Task: estimate the DFT-PBEsol result for In2GaBi3 (P2/m).
Answer: cell volume V 164.1 Å³ and number of atoms in the cell 6

Task: estimate the DFT-PBEsol result for CdLaPd2 (R-3m).
Answer: unit cell volume (hexagonal axes) 256.0 Å³ and number of formula units Z 3